First-principles data

Q: What does DFT (r2SCAN) give for orthorhombic niobium monohydride (NbH) (space group Cccm, No. 66)?
A: The shear modulus G is 68.1 GPa, the Young modulus is 182 GPa, the Poisson's ratio ν is 0.34, the mass per unit volume is 7.51 g/cc, the incompressibility K is 186 GPa and the universal anisotropic index is 0.29.
When NbH (phase not stated) is measured, the density is 7.6 g/cm³.

Q: What does r²SCAN with HSE06 band edges give for Al replacing Si in monoclinic BaSrMgSi2O7 (space group P21, No. 4) (Wyckoff site 2a, x = 0.46, y = 0.2, z = 0.88)?
A: The zero-phonon transition energy for electron capture by the q = 0 defect is 4.30 eV, the relaxation energy for electron capture in charge state 0 is 1.34 eV, the average phonon energy for electron capture in charge state 0 is 59 meV, the HR factor S, lower limit (e⁻ capture, charge state 0) is 22.6, the classical activation energy for non-radiative electron capture by a centre of charge 0 is 1.64 eV and the emission peak energy for radiative electron capture in charge state 0 is 2.96 eV.